Calculated properties

At the r²SCAN+rVV10 level, cubic Hg3Te2Cl2 (space group I213, no. 199) shows an electrons per atom (filled shells, Cl 3p) of 5.8 and a band centre from the valence band top (filled shells, Cl 3p) of -1.40 eV.

According to r2SCAN, tetragonal CoRhIr2 (space group I4/mmm, no. 139) has an electrons per atom (filled shells, Co 3d) of 7.6, a band centre from the Fermi level (filled shells, Co 3d) of -2.96 eV, an electrons per atom (filled shells, Rh 4d) of 8.2, a band centre from the Fermi level (filled shells, Rh 4d) of -3.33 eV, an electrons per atom (filled shells, Ir 5d) of 7.9 and a band centre from the Fermi level (filled shells, Ir 5d) of -3.59 eV.

At the r²SCAN+rVV10 level, Rb2TbErTe4 (space group P2/m) shows an electrons per atom (filled shells, Te 5p) of 4.8 and a band centre from the valence band top (filled shells, Te 5p) of -1.72 eV.

At the r2SCAN level, Sc4Ag3Au2 (space group P-3m1) shows an electrons per atom (filled shells, Sc 3d) of 1.9, a band centre from the Fermi level (filled shells, Sc 3d) of -2.02 eV, an electrons per atom (filled shells, Ag 4d) of 9.8, a band centre from the Fermi level (filled shells, Ag 4d) of -5.11 eV, an electrons per atom (filled shells, Au 5d) of 9.6 and a band centre from the Fermi level (filled shells, Au 5d) of -5.35 eV.

At the r2SCAN level, orthorhombic Y6Ru2Cu (space group Immm, no. 71) shows an electrons per atom (filled shells, Y 4d) of 2.0, a band centre from the Fermi level (filled shells, Y 4d) of -1.59 eV, an electrons per atom (filled shells, Ru 4d) of 7.6, a band centre from the Fermi level (filled shells, Ru 4d) of -2.07 eV, an electrons per atom (filled shells, Cu 3d) of 9.7 and a band centre from the Fermi level (filled shells, Cu 3d) of -2.84 eV.

According to r²SCAN+U, MnHfV2O6 (space group P1) has an electrons per atom (filled shells, Mn 3d) of 5.2, a band centre from the valence band top (filled shells, Mn 3d) of -2.93 eV, an electrons per atom (filled shells, Hf 5d) of 1.7, a band centre from the valence band top (filled shells, Hf 5d) of -5.31 eV, an electrons per atom (filled shells, V 3d) of 3.1 and a band centre from the valence band top (filled shells, V 3d) of -2.50 eV.

According to r2SCAN, tetragonal Mg5PdAu2Sn2 (space group P4/mbm, no. 127) has an electrons per atom (filled shells, Pd 4d) of 9.7, a band centre from the Fermi level (filled shells, Pd 4d) of -3.29 eV, an electrons per atom (filled shells, Au 5d) of 9.8, a band centre from the Fermi level (filled shells, Au 5d) of -5.23 eV, an electrons per atom (filled shells, Sn 5s) of 1.8 and a band centre from the Fermi level (filled shells, Sn 5s) of -7.12 eV.

At the r²SCAN+rVV10 level, hexagonal InS (space group P-6m2, no. 187) shows an electrons per atom (filled shells, In 5s) of 1.1, a band centre from the valence band top (filled shells, In 5s) of -5.70 eV, an electrons per atom (filled shells, In 5p) of 1.6, an electrons per atom (filled shells, S 3p) of 4.6 and a band centre from the valence band top (filled shells, S 3p) of -2.94 eV.

According to r2SCAN, SrPd2GeSb (space group P4/nmm) has an electrons per atom (filled shells, Sb 5s) of 1.6, a band centre from the Fermi level (filled shells, Sb 5s) of -9.81 eV, an electrons per atom (filled shells, Sb 5p) of 3.8 and a band centre from the Fermi level (filled shells, Sb 5p) of -3.21 eV.

According to r²SCAN+rVV10, triclinic C6H24F2N12O10P2 (space group P1, no. 1) has an electrons per atom (filled shells, O 2p) of 4.9, a band centre from the valence band top (filled shells, O 2p) of -2.54 eV, an electrons per atom (filled shells, N 2p) of 4.1, a band centre from the valence band top (filled shells, N 2p) of -5.00 eV, an electrons per atom (filled shells, F 2p) of 5.6 and a band centre from the valence band top (filled shells, F 2p) of -5.22 eV.

According to r2SCAN, trigonal Ag2GaAl2 (space group P-3m1, no. 164) has an electrons per atom (filled shells, Ag 4d) of 9.8, a band centre from the Fermi level (filled shells, Ag 4d) of -5.68 eV, an electrons per atom (filled shells, Ga 4s) of 1.3, a band centre from the Fermi level (filled shells, Ga 4s) of -5.90 eV, an electrons per atom (filled shells, Ga 4p) of 2.2 and a band centre from the Fermi level (filled shells, Ga 4p) of -4.00 eV.

At the r²SCAN+U+rVV10 level, TlSrTiBr6 (space group Cc) shows an electrons per atom (filled shells, Tl 6s) of 2.0, a band centre from the valence band top (filled shells, Tl 6s) of -3.96 eV, an electrons per atom (filled shells, Tl 6p) of 0.8, an electrons per atom (filled shells, Ti 3d) of 2.4, a band centre from the valence band top (filled shells, Ti 3d) of -2.10 eV and an electrons per atom (filled shells, Br 4p) of 5.5.

At the r²SCAN+rVV10 level, monoclinic Rb3La2CeS6 (space group C2/m, no. 12) shows an electrons per atom (filled shells, Rb 4p) of 6.0, a band centre from the valence band top (filled shells, Rb 4p) of -11.75 eV, an electrons per atom (filled shells, La 5d) of 1.7, an electrons per atom (filled shells, La 4f) of 0.2, a band centre from the valence band top (filled shells, La 4f) of -2.49 eV and an electrons per atom (filled shells, Ce 5d) of 1.7.

At the r2SCAN level, Ir2VGa (space group P4/mmm) shows an electrons per atom (filled shells, Ga 4p) of 2.3 and a band centre from the Fermi level (filled shells, Ga 4p) of -5.15 eV.

According to r²SCAN+rVV10, Ge2ICl3 (space group C2/m) has an electrons per atom (filled shells, Ge 4s) of 1.9, a band centre from the valence band top (filled shells, Ge 4s) of -5.94 eV, an electrons per atom (filled shells, Ge 4p) of 1.6, an electrons per atom (filled shells, I 5p) of 5.1, a band centre from the valence band top (filled shells, I 5p) of -1.73 eV and an electrons per atom (filled shells, Cl 3p) of 5.3.

According to r2SCAN, tetragonal YV2Ge2 (space group I4/mmm, no. 139) has an electrons per atom (filled shells, Ge 4p) of 3.1 and a band centre from the Fermi level (filled shells, Ge 4p) of -3.16 eV.